With AMSET without the carriers' screening of phonons (r2SCAN's bands fitted to HSE06's, with spin-orbit coupling), we obtain for AsGaSZn (R3m) a ratio of POP to total scattering rate for electrons in the pristine crystal at T = 900 K of 94 %, an n-type power factor anisotropy at 900 K (AMSET, best-axis peak over worst-axis value at the same doping) of 1.1, an AMSET-calculated best-axis power factor (PF) at 900 K, maximized over electron concentration of 11.2 μW/(cm K²), an AMSET n-type conductivity at 900 K for n = 10¹⁹ cm⁻³ of 148 S/cm and a μn from AMSET at 900 K and 10¹⁹ electrons/cm³ of 92 cm²/(V s).
With AMSET without the carriers' screening of phonons (r2SCAN's bands fitted to HSE06's, with spin-orbit coupling), we obtain for GaLaSe2 (Pm) a ratio of POP to total scattering rate for electrons in the pristine crystal at T = 900 K of 97 %, an n-type power factor anisotropy at 900 K (AMSET, best-axis peak over worst-axis value at the same doping) of 17.3, an AMSET-calculated best-axis power factor (PF) at 900 K, maximized over electron concentration of 19.8 μW/(cm K²), an AMSET n-type conductivity at 900 K for n = 10¹⁹ cm⁻³ of 29 S/cm and a μn from AMSET at 900 K and 10¹⁹ electrons/cm³ of 18 cm²/(V s).